| crystal | symmetry | method | remark | result |
|---|---|---|---|---|
| NO2 | #186 | r²SCAN+D4 | - | total spin moment per formula unit 0.00 μB |
| Bi2Ta3Nb3S12 | #189 | HSE | - | net moment 0.00 μB/formula unit |
| MgCdS2 | #166 | r²SCAN+rVV10 | - | net magnetisation 0.00 μB per formula unit |
| ZrVCrAl | F-43m | r²SCAN+rVV10 | - | net moment 0.00 μB/formula unit |
| Cu7Mn11O24 | P1 | r²SCAN+U | - | total magnetic moment per formula unit 36.00 μB |
| CoPt6Al | #123 | TM | - | magnetic moment per formula unit 0.00 μB |
| VGeO2 | #166 | r²SCAN | other calculations of this phase find no net moment | total spin moment 1.83 μB per formula unit |
| PrVOSe2 | #12 | HSE | another spin order may be lower | net moment m per formula unit 4.0 μ_B |